Simulation summary

KAgSn2Cl6 (P1) was studied in r2SCAN+rVV10, where its volume equals 28 Å³ per atom.
La2GaSn (P2_1/m) was studied in r2SCAN, where its volume equals 30 Å³ per atom.
Ba4Ni3CoS8 (Amm2) was studied in r2SCAN, where its volume equals 23 Å³ per atom.
Within r2SCAN, ZrTiSbAs (P63mc) is found to have a volume of 21 Å³ per atom.